Simulation summary

When BaNi(SO4)2 in C2/m (at 300 K) is calculated with r2SCAN+U, the median speed (heat carriers) is 2.2 km/s.
When Mg2Cd3S4Se in Imm2 is calculated with r2SCAN, the calculated band gap is 2.14 eV.
We ran PET-OMat-S (machine-learned potential) on RbKLiP in P63mc (remark: doubtful: it relaxed to a cell whose proportions differ from the given one's by over 8%) and found that its volume is 33.4 Å³ per atom.
We ran r2SCAN+rVV10 on PbO-type FeSe and found that its mean Bader basin volume (Fe) is 12.8 Å³ and its mean Bader basin volume (Se) is 29.2 Å³.
We ran PBEsol on Sr2V2O7 in C2/m and found that its static permittivity is 8.9.
When a (11-21) slab of Sc3Cu2Ga in P-3m1 is calculated with r2SCAN, the surface energy is 1.55 J/m².
When CaZnOS in Pnma (at 300 K) is calculated with r2SCAN, the lattice thermal conductivity within one 100 nm grain (a) is 3.9 W/(m K), the lattice thermal conductivity within one 100 nm grain (b) is 5.5 W/(m K) and the lattice thermal conductivity within one 100 nm grain (c) is 2.9 W/(m K).
When a (0 0 1) slab of ordered MgTe0.5Se0.5 in I-42d (outermost layer half a layer of Mg, subsurface TeSe) is calculated with r2SCAN+rVV10, the outer atoms move out from slab middle (Mg) is -1.74 Å.
We ran r2SCAN+rVV10 with HSE06 band edges on the rhombohedral MgTiO3 (0001)/monoclinic MgGeO3 (110) heterojunction and found that its valence offset (film less substrate) is 0.14 eV and its conduction offset (film less substrate) is 0.82 eV.
We ran r2SCAN on Ca3Au2Zn2As4 in P-3m1 and found that its states at the Fermi level is 0.030 per eV per atom.
When hole carriers in stannite Cu2BeSnS4 is calculated with r2SCAN+SOC (remark: The undoped crystal's own electrons and holes change the coefficient by 10 μV/K or more up to 10¹⁹ per cm³ at 600 K and up to 10²⁰ at 900 K, and the second set's often at heavier doping and lower temperature too. Those values, of which some even have their sign reversed, hang on the gap, and on giving electrons and holes the same relaxation time. r2SCAN usually makes a gap too narrow. HSE06 gives these bands a gap of 1.16 eV), the Seebeck coefficient at 300 K (doping 1e+18 per cm³) is 540 μV/K, the Seebeck coefficient at 300 K (doping 1e+19 per cm³) is 346 μV/K, the Seebeck coefficient at 300 K (doping 1e+20 per cm³) is 166 μV/K and the Seebeck coefficient at 300 K (doping 1e+21 per cm³) is 60 μV/K.
We ran r2SCAN with HSE06 band edges on Cr on Mg's site in brannerite-type MgV2O6 in C2/m (in the growth that favours it most) (remark: further charges may be stable) and found that its formation energy with Fermi level at valence band top (charge +4) is -5.44 eV, its formation energy with Fermi level at valence band top (charge +3) is -4.25 eV, its formation energy with Fermi level at valence band top (charge +2) is -3.10 eV, its formation energy with Fermi level at valence band top (charge +1) is -2.00 eV and its formation energy with Fermi level at valence band top (charge 0) is 1.02 eV.